First-principles data

DFT-HSE06 gives an Ir-on-Co substitution in CoPt$_7$ (space group Fm$\bar{3}$m, #225) (1-in-4 replacement) (remark: doubtful) a net μ$_{spin}$ per cell of 21.75 μB.

B3LYP gives Ca2SnSe2S (space group Imm2) a calculated band gap of 2.28 eV.

r2SCAN+rVV10 predicts that Cs(NH$_3$)OH (space group P2$_1$/c, #14) has a shear modulus G of 12.5 GPa, a Young's modulus of elasticity of 32.2 GPa, a transverse contraction ratio of 0.28, a volumetric mass density of 3.52 g/cc, a bulk modulus of 24.7 GPa and an A$_U$ of 0.24.

LAK predicts that B$_2$AsP (space group P$\bar{4}$m2, #115) has an E$_{onset}$ (α = 10 μm⁻¹) of 3.784 eV, a reflectance (589 nm) of 25.86 %, a refractive index at 589 nm of 3.069, an extinction coefficient κ (λ = 589 nm) of 0.010, a refractive index at 193 nm of 4.149 and an extinction coefficient κ (λ = 193 nm) of 3.997.

DFT-r2SCAN predicts that Pu2Ti2O5Se2 (space group I4/mmm) has a mean net atomic charge of Pu from Bader analysis of 1.94 e, a mean net atomic charge of Ti from Bader analysis of 2.26 e, a mean net atomic charge of O from Bader analysis of -1.24 e and a mean net atomic charge of Se from Bader analysis of -1.09 e.

DFT-r2SCAN predicts that ordered PtIn$_{0.5}$Ga$_{0.5}$ (space group Pmmn, #59) has a reflectivity at 450 nm of 50 %, a reflectivity at 550 nm of 52 %, a reflectivity at 633 nm of 53 % and a reflectivity at 650 nm of 53 %.

DFT-HSE06 gives FrCuBr$_3$ (space group I4/mmm, #139) a calculated band gap of 0.45 eV.

SevenNet-0 (machine-learned potential) gives LaHS$_2$ (space group P2$_1$/m, #11) a ΔE$_f$ of -1.47 eV/atom.

RPA@PBEsol gives CrRh (space group Pm-3m) (remark: doubtful: it includes the strain energy of another functional's geometry) an energy relative to the Pmma phase of 140.3 meV/atom.

r2SCAN+U predicts that quadruple perovskite YCu$_3$Fe$_4$O$_{12}$ (space group Im$\bar{3}$, #204) has a B$_0$ of 211 GPa.

DFT-r2SCAN gives MgPd$_6$As$_2$ (space group C2/m, #12) an interband ε$_2$ at 0.5 eV of 81, an interband ε$_2$ at 0.75 eV of 54, an interband ε$_2$ at 1 eV of 42, an interband ε$_2$ at 1.25 eV of 27, an interband ε$_2$ at 1.5 eV of 18 and an interband ε$_2$ at 2 eV of 13.

DFT-r2SCAN gives CdLi$_2$SiTe$_4$ (space group I$\bar{4}$2m, #121) an elastic Debye temperature θ$_D$ of 177.1 K.

DFT-HSE06 predicts that BaCaCdAs$_2$ (space group Cmc2$_1$, #36) has a calculated band gap of 1.35 eV.

r2SCAN shifted to the HSE06 gap gives RbInCr2O8 (space group C2/m) a lowest photon energy with direct absorption coefficient α$_{dir}$ ≥ 1 μm⁻¹ of 4.09 eV, a calculated blueshift of the absorption onset from the bandgap of 0.16 eV, a lowest photon energy with direct absorption coefficient α$_{dir}$ ≥ 10 μm⁻¹ of 4.13 eV, an α$_{dir}$(589 nm) of 0.00 per μm and an ideal solar cell efficiency for a 0.5 μm thick absorber with direct absorption only of 0.0 %.

r2SCAN+rVV10 with HSE06 band edges gives a tetragonal HgCdTe$_2$ (001) [zincblende (100)]/γ-AgI (100) junction (remark: not checked against measurements) a ΔE$_v$ (HgCdTe$_2$ relative to AgI) of 0.30 eV and a ΔE$_c$ (HgCdTe$_2$ relative to AgI) of -1.55 eV.

r2SCAN+rVV10 gives Cd$_2$Tl$_5$ (space group I4/mmm, #139) a volume per atom of 26.8 Å³ per atom.

DFT-HSE06 gives Tl3Cu2Br2Cl5 (space group I4/mmm) a largest absolute integrated magnetization in any Cu atomic sphere of 0.64 μB and a largest absolute integrated magnetization in any Br atomic sphere of 0.11 μB.

r2SCAN+rVV10 predicts that Pm-3m CsPbCl3(100) on Amm2 BaTiO3(100) has a work of separation of 1.13 J/m2, a shortest nearest-neighbour distance across the interface of 2.55 Å and an interface dipole Δ of 0.176 eV.

DFT-r2SCAN predicts that iridium-193 Mössbauer spectra of NaIr$_4$S$_8$ (space group Cm, #8) has an average isomer shift relative to Ir metal of -0.37 mm/s.

DFT-r2SCAN predicts that Hf2ZrTaN4 (space group P2/m) has a second-order elastic constant C$_{44}$ of 209 GPa, a second-order elastic constant C$_{55}$ of 207 GPa, a second-order elastic constant C$_{66}$ of 163 GPa, a second-order elastic constant C$_{15}$ of -65.1 GPa, a second-order elastic constant C$_{25}$ of 66.8 GPa and a second-order elastic constant C$_{35}$ of 2.5 GPa.

r2SCAN+U gives BiCoSeO$_6$ (space group P$\bar{3}$1c, #163) a total (electronic + ionic) dielectric constant of 26.2.

DFT-r2SCAN gives LaIO5 (space group C2/c) a conduction-band effective mass of 0.57 m_0.

r2SCAN+rVV10 predicts that UHCl$_2$ (space group P6$_3$/mmc, #194) has an energy offset ΔE to the next same-spin valence band of 0.00 eV.

DFT-PBEsol gives NbSiBi (space group P4/nmm, #129) a frequency of the lowest Γ-point optical mode (negative values denote imaginary frequencies) of 84.78 cm⁻¹.